Simulation summary

DFT-r2SCAN run on Ca8CdTl2 [C2/m] finished: energy above the convex hull = 0.0 meV atom⁻¹, cohesive energy = 2.32 eV per atom, DOS at EF = 0.34 per eV per atom, band value of the electronic specific heat coefficient = 8.8 mJ/(mol K²), density = 3.79 g/cm³, SOC-corrected formation energy = -0.356 eV per atom
DFT-r2SCAN run on Sr6InGe2 [Immm, orthorhombic] finished: energy above the convex hull = 60 meV atom⁻¹, cohesive energy = 2.84 eV per atom, DOS at EF = 0.37 per eV per atom, band value of the electronic specific heat coefficient = 7.83 mJ/(mol K²), density = 3.94 g/cm³
DFT-r2SCAN run on Ca3Mg2Al9 [Immm, orthorhombic] finished: energy above the convex hull = 24 meV atom⁻¹, cohesive energy = 3.21 eV per atom, DOS at EF = 0.37 per eV per atom, band value of the electronic specific heat coefficient = 12.2 mJ/(mol K²), density = 2.29 g/cm³
DFT-r2SCAN run on Cu2Au5Ga2 [C2/m, monoclinic] finished: energy above the convex hull = 43 meV atom⁻¹, cohesive energy = 3.48 eV per atom, DOS at EF = 0.26 per eV per atom, band value of the electronic specific heat coefficient = 5.58 mJ/(mol K²), density = 14.19 g/cm³, SOC-corrected formation energy = -0.091 eV per atom
DFT-r2SCAN run on Ba2Ag3Ga5 [Ibam, orthorhombic] finished: energy above the convex hull = 31 meV atom⁻¹, cohesive energy = 3.05 eV per atom, DOS at EF = 0.43 per eV per atom, band value of the electronic specific heat coefficient = 10.1 mJ/(mol K²), density = 6.80 g/cm³
DFT-r2SCAN run on V12PtSi3 [Pmmm, orthorhombic] finished: energy above the convex hull = 0.0 meV atom⁻¹, cohesive energy = 5.24 eV per atom, DOS at EF = 0.98 per eV per atom, band value of the electronic specific heat coefficient = 36.8 mJ/(mol K²), density = 7.10 g/cm³, SOC-corrected formation energy = -0.510 eV per atom
DFT-r2SCAN run on Sc6RuP2 [P-62m, hexagonal] finished: energy above the convex hull = 56 meV atom⁻¹, cohesive energy = 5.04 eV per atom, DOS at EF = 0.73 per eV per atom, band value of the electronic specific heat coefficient = 15.39 mJ/(mol K²), density = 4.14 g/cm³
DFT-r2SCAN run on La2NiZn7 [P-4m2, tetragonal] finished: energy above the convex hull = 50 meV atom⁻¹, cohesive energy = 2.61 eV per atom, DOS at EF = 0.67 per eV per atom, band value of the electronic specific heat coefficient = 15.7 mJ/(mol K²), density = 7.02 g/cm³
DFT-r2SCAN run on TaAu5 [P4/mmm, tetragonal] finished: energy above the convex hull = 4 meV atom⁻¹, cohesive energy = 4.23 eV per atom, DOS at EF = 0.45 per eV per atom, band value of the electronic specific heat coefficient = 6.36 mJ/(mol K²), density = 18.45 g/cm³, SOC-corrected formation energy = -0.058 eV per atom
DFT-r2SCAN run on ZrZn5 [Cmmm, orthorhombic] finished: energy above the convex hull = 61 meV atom⁻¹, cohesive energy = 2.37 eV per atom, DOS at EF = 0.34 per eV per atom, band value of the electronic specific heat coefficient = 4.86 mJ/(mol K²), density = 7.40 g/cm³
DFT-r2SCAN run on CaCoAgGe [P4/nmm, tetragonal] finished: energy above the convex hull = 130 meV atom⁻¹, cohesive energy = 3.66 eV per atom, DOS at EF = 0.49 per eV per atom, band value of the electronic specific heat coefficient = 4.60 mJ/(mol K²), density = 5.97 g/cm³
DFT-r2SCAN run on YGe2 [Cmmm, orthorhombic] finished: energy above the convex hull = 44 meV atom⁻¹, cohesive energy = 4.60 eV per atom, DOS at EF = 0.39 per eV per atom, band value of the electronic specific heat coefficient = 2.73 mJ/(mol K²), density = 6.03 g/cm³
DFT-r2SCAN run on YMg2Sn2 [Cmcm, orthorhombic] finished: energy above the convex hull = 81 meV atom⁻¹, cohesive energy = 3.23 eV per atom, DOS at EF = 0.30 per eV per atom, band value of the electronic specific heat coefficient = 3.55 mJ/(mol K²), density = 5.09 g/cm³, SOC-corrected formation energy = -0.423 eV per atom
DFT-r2SCAN run on HfPd7Sb2 [I4/mmm, tetragonal] finished: energy above the convex hull = 30 meV atom⁻¹, cohesive energy = 4.61 eV per atom, DOS at EF = 0.31 per eV per atom, band value of the electronic specific heat coefficient = 7.2 mJ/(mol K²), density = 10.83 g/cm³, SOC-corrected formation energy = -0.585 eV per atom
DFT-r2SCAN run on RuGe2 [C2/m, monoclinic] finished: energy above the convex hull = 46 meV atom⁻¹, cohesive energy = 4.91 eV per atom, DOS at EF = 0.16 per eV per atom, band value of the electronic specific heat coefficient = 1.14 mJ/(mol K²), density = 8.76 g/cm³
DFT-r2SCAN run on MnFe2Pt [I4/mmm, tetragonal] finished: energy above the convex hull = 157 meV atom⁻¹, cohesive energy = 4.78 eV per atom, DOS at EF = 0.62 per eV per atom, band value of the electronic specific heat coefficient = 5.80 mJ/(mol K²), density = 11.27 g/cm³, SOC-corrected formation energy = -0.220 eV per atom
DFT-r2SCAN run on ZrFe2P2 [P-3m1] finished: energy above the convex hull = 55 meV atom⁻¹, cohesive energy = 5.14 eV per atom, DOS at EF = 0.62 per eV per atom, band value of the electronic specific heat coefficient = 7.30 mJ/(mol K²), density = 5.95 g/cm³
DFT-r2SCAN run on Hf5FeSb2 [I4/mcm] finished: energy above the convex hull = 18 meV atom⁻¹, cohesive energy = 5.64 eV per atom, DOS at EF = 0.74 per eV per atom, band value of the electronic specific heat coefficient = 14.08 mJ/(mol K²), density = 12.07 g/cm³, SOC-corrected formation energy = -0.445 eV per atom
DFT-r2SCAN run on YAg4Al8 [I4/mmm, tetragonal] finished: energy above the convex hull = 25 meV atom⁻¹, cohesive energy = 3.57 eV per atom, DOS at EF = 0.26 per eV per atom, band value of the electronic specific heat coefficient = 8.1 mJ/(mol K²), density = 5.42 g/cm³
DFT-r2SCAN run on Ce3Pd4Si4 [Immm] finished: energy above the convex hull = 0.0 meV atom⁻¹, cohesive energy = 5.22 eV per atom, DOS at EF = 0.90 per eV per atom, band value of the electronic specific heat coefficient = 23.4 mJ/(mol K²), density = 7.31 g/cm³
DFT-r2SCAN run on Au6Sn2Sb [C2/m, monoclinic] finished: energy above the convex hull = 71 meV atom⁻¹, cohesive energy = 3.29 eV per atom, DOS at EF = 0.33 per eV per atom, band value of the electronic specific heat coefficient = 6.93 mJ/(mol K²), density = 13.8 g/cm³, SOC-corrected formation energy = 0.013 eV per atom
DFT-r2SCAN run on Mn3Ni2RhAs3 [Amm2, orthorhombic] finished: energy above the convex hull = 14 meV atom⁻¹, cohesive energy = 4.11 eV per atom, DOS at EF = 0.38 per eV per atom, band value of the electronic specific heat coefficient = 8.01 mJ/(mol K²), density = 7.97 g/cm³
DFT-r2SCAN run on La2Ir4ZnP3 [P-4m2, tetragonal] finished: energy above the convex hull = 56 meV atom⁻¹, cohesive energy = 5.80 eV per atom, DOS at EF = 0.41 per eV per atom, band value of the electronic specific heat coefficient = 9.6 mJ/(mol K²), density = 11.65 g/cm³, SOC-corrected formation energy = -0.983 eV per atom
DFT-r2SCAN run on FePd9Bi2 [P4/mmm, tetragonal] finished: energy above the convex hull = 13 meV atom⁻¹, cohesive energy = 4.04 eV per atom, DOS at EF = 0.44 per eV per atom, band value of the electronic specific heat coefficient = 12.6 mJ/(mol K²), density = 12.17 g/cm³, SOC-corrected formation energy = -0.164 eV per atom